Computed values

compound; space group; functional; valley splitting of the valence edge in HSE06 [meV]
PbBiO2Cl; I4mm; HSE06 with spin-orbit coupling; 1